First-principles data

With DFT-r2SCAN, we obtain for VW₂Ir₃ [Pmmm, No. 47] a smallest iridium–iridium separation d_min of 2.69 Å, a nearest-neighbour bond length d(V–W) of 2.71 Å and a nearest-neighbour bond length d(W–Ir) of 2.73 Å.
Calculations on Rb₂InNpBr₆ [P2₁/c, No. 14] with r2SCAN+rVV10 yield a nearest-neighbour bond length d(Np–Br) of 2.88 Å, a nearest-neighbour bond length d(In–Br) of 3.18 Å and a nearest-neighbour bond length d(Rb–Br) of 3.39 Å.